compound	symmetry	theory	remark	result
tetragonal Mg7ZnO8	P4/mmm	DFT-r2SCAN	-	net moment per formula unit 0.00 μB
CaMnTeO6	P312	r2SCAN+U	-	magnetic moment 0.00 μB/formula unit
Mn2Ru5Co	P3m1	DFT-r2SCAN	another spin order may be lower	net moment 8.33 μB/formula unit
tetragonal W2CrRh9	P4/mmm	DFT-r2SCAN	-	magnetic moment 2.51 μB per formula unit
trigonal SrSiTeO6	P312	DFT-HSE06	-	total magnetic moment 0.00 μB per formula unit
tetragonal Mn2Cu2N	P4/mmm	PBEsol+SOC	another spin order may be lower	total magnetic moment per formula unit 6.01 μB
hexagonal NiFe	P-6m2	DFT-PBE	-	total spin moment 3.08 μB per formula unit
triclinic CoMo3S4	P-1	DFT-PBEsol	-	total magnetic moment 0.00 μB per formula unit